DFT results

* triclinic Ag2HgSiSeTe3 (space group P1): PET-OMAD-S (machine-learned potential) volume of the unit cell (Z = 2) 464.0 Å³
* tetragonal GeZnO2 (space group P4mm): rVV10 unit cell volume 60.73 Å³, number of atoms in the cell 4, volume per atom 15.18 Å³
* tetragonal CsRbNaScF6 (space group P42/mmc): rev-vdW-DF2 volume of the unit cell (Z = 2) 337.5 Å³
* trigonal hafnium cadmium thallium nitride Hf6Cd4Tl2N3 (space group P-3m1): r2SCAN meta-GGA unit-cell volume 548.4 Å³, number of formula units Z 2, volume per atom 18.28 Å³
* rhombohedral NaLiTaNbO6 (space group R3): DFT (PBE) cell volume V (hexagonal axes, 30 atoms) 351.6 Å³
* Sn3Ag4In5 (space group Cm): DFT (PBE) cell volume V (Z = 2) 573.7 Å³, volume per atom 23.90 Å³
* cubic rubidium calcium magnesium fluoride Rb2CaMgF6 (space group Fm-3m): PET-MAD-S 1.6 (machine-learned potential) unit cell volume 610.8 Å³, number of formula units Z 4
* tetragonal lanthanum iron iridium silicide LaFeIrSi2 (space group I-4m2): r²SCAN+rVV10 unit cell volume 168.7 Å³, number of atoms in the cell 10, volume per atom 16.87 Å³
* hexagonal manganese ruthenium phosphide MnRuP (space group P-62m): r2SCAN meta-GGA conventional cell volume (Z = 3) 120.2 Å³
* zinc-blende ZnO: DFT (PBEsol) volume of the unit cell 94.76 Å³, number of formula units Z 4, volume per atom 11.84 Å³
* Cr4AuGaC2 (space group P-6m2): r2SCAN meta-GGA unit-cell volume (8 atoms) 90.55 Å³
* Ge (germanium): AM05 volume of the unit cell (8 atoms) 183.7 Å³
* monoclinic Mg2La2Ag2Si3Ge (space group C2): r²SCAN+SOC unit cell volume 413.2 Å³, number of atoms in the cell 20
* monoclinic AlW2Mo3 intermetallic (space group Pm): DFT (PBEsol) cell volume 92.09 Å³, number of formula units Z 1, volume per atom 15.35 Å³
* monoclinic strontium tin sulfide SrSnS2 (space group P21/c): r²SCAN+rVV10 volume of the conventional unit cell 415.2 Å³, number of atoms in the cell 16, volume per atom 25.95 Å³
* Cs2CuCl3Br (space group I4mm): r2SCAN meta-GGA volume of the unit cell 439.8 Å³, number of formula units Z 2
* trigonal barium cadmium nitride BaCd2N2 (space group P-3m1): PET-OMAD-S (machine-learned potential) volume of the conventional unit cell 87.48 Å³, number of atoms in the cell 5
* rhombohedral PdCu2Zn2 intermetallic (space group R-3m): r²SCAN+D3(BJ) cell volume (hexagonal axes, Z = 3) 189.8 Å³
* cubic calcium yttrium ruthenium hydride CaYRuH6 (space group F-43m): r2SCAN meta-GGA cell volume 361.8 Å³, number of atoms in the cell 36
* La2Ag2Cu (space group C2/m): PET-MAD-S 1.6 (machine-learned potential) cell volume (Z = 4) 493.4 Å³
* AgAsBr4 (space group R-3m): PBE+D3(BJ) cell volume (hexagonal axes) 464.7 Å³, number of atoms in the cell 18
* tetragonal V4CrIr5 intermetallic (space group P4/mmm): PET-OMat-S (machine-learned potential) unit-cell volume (Z = 1) 137.6 Å³
* orthorhombic barium silver tin germanide Ba2Ag4SnGe3 (space group Amm2): r2SCAN meta-GGA cell volume (20 atoms) 479.8 Å³, volume per atom 23.99 Å³
* tetragonal TaAu intermetallic (space group P4/nmm): MS-B86bl unit cell volume (4 atoms) 69.20 Å³
* orthorhombic strontium zirconium titanium oxide Sr2ZrTiO6 (space group Amm2): SevenNet-l3i5+D3(BJ) (machine-learned potential) cell volume V 270.6 Å³, number of atoms in the cell 20
* Fe2Te (space group Cmcm): r²SCAN+rVV10 conventional cell volume (12 atoms) 227.5 Å³, volume per atom 18.96 Å³
* Li2BaSe2 (space group I4/mmm): r2SCAN meta-GGA unit cell volume (Z = 2) 231.1 Å³
* rhombohedral B6N5P (space group R32): GFN1-xTB (tight binding) volume of the unit cell (hexagonal axes, 36 atoms) 347.5 Å³
* rhombohedral PbS (lead sulphide) (space group R3m): r2SCAN meta-GGA volume of the conventional unit cell (hexagonal axes) 2253 Å³, number of formula units Z 27
* trigonal Ru3Rh2Pt intermetallic (space group P3m1): DFT (PBEsol) conventional cell volume 82.11 Å³, number of atoms in the cell 6
* rhombohedral hafnium molybdenum carbide Hf2Mo2C3 (space group R-3m): PET-OMat-S (machine-learned potential) unit cell volume (hexagonal axes, Z = 3) 268.5 Å³
* monoclinic La4NiAg intermetallic (space group P21/m): r2SCAN meta-GGA cell volume 363.5 Å³, number of formula units Z 2